DFT results

Compound & Space group & Functional & Result \\
\hline
CaLaAu2 & Amm2, orthorhombic & r2SCAN & energy above the ground-state hull 10 meV per atom; E_coh 4.09 eV atom⁻¹; density of states at the Fermi energy 0.72 per eV per atom; band-structure Sommerfeld coefficient γ_band 6.76 mJ/(mol K²); density 8.98 g/cm3; formation energy per atom including spin-orbit coupling -0.894 eV atom⁻¹ \\
CuS2O5 & C2/c, monoclinic & r2SCAN+rVV10 & molar heat capacity at constant volume at 50 K 32.0 J/(mol K); molar heat capacity at constant volume at 100 K 63.2 J/(mol K); molar heat capacity at constant volume at 200 K 112.0 J/(mol K); molar heat capacity at constant volume at 298 K 140.0 J/(mol K); molar heat capacity at constant volume at 600 K 176.8 J/(mol K); molar heat capacity at constant volume at 1000 K 190.4 J/(mol K) \\